Cu(Zn) alloy at 700 K | r2SCAN | free energy of grain boundary segregation: -0.138 eV | E_seg,min: -0.183 eV | solute misfit volume: 1.91 Å³
Cu in Pd at 750 K | r2SCAN | free energy of grain boundary segregation: -0.080 eV | E_seg,min: -0.160 eV | solute misfit volume: -3.011 Å³